Simulation summary

Ga₆AgSr (space group P4/mmm) by rMS-RPBEl -> unit cell volume 163.6 Å³, number of formula units Z 1
chalcopyrite CdSiAs₂ (space group I4̄2d) by PET-OMat-S (machine-learned potential) -> unit cell volume 397.1 Å³, number of atoms in the cell 16
wurtzite InN (space group P6₃mc) by revPBE -> unit-cell volume 65.44 Å³, number of atoms in the cell 4, volume per atom 16.36 Å³
Cd₂PtPd₂O₈ (space group C2/m) by r²SCAN -> volume of the unit cell 328.5 Å³, number of formula units Z 2
AgNi₄Ir (space group P3m1) by HSE -> unit cell volume 78.62 Å³, number of formula units Z 1
Cd₂CaSb₂ (space group P3̄m1) by PET-MAD-S 1.6 (machine-learned potential) -> unit cell volume 144.6 Å³, number of atoms in the cell 5, volume per atom 28.92 Å³
In₄P₃Sb (space group Amm2) by GFN1-xTB (tight binding) -> unit-cell volume 451.5 Å³, number of formula units Z 2, volume per atom 28.22 Å³
Li₂Cs₃Br₅ (space group Imm2) by PET-OMAD-S (machine-learned potential) -> unit cell volume (20 atoms) 649.7 Å³
ZnSr₂H₆ (space group Fm3̄m) by r²SCAN -> conventional cell volume 423.0 Å³, number of formula units Z 4
MnPdCuGe (space group I-4m2) by r²SCAN -> conventional cell volume (Z = 2) 113.1 Å³, volume per atom 14.14 Å³
IrSrLi (space group Pnma) by r²SCAN -> unit cell volume (12 atoms) 246.5 Å³
BeNi₂H (space group I4̄m2) by r²SCAN -> unit cell volume (Z = 2) 61.92 Å³, volume per atom 7.740 Å³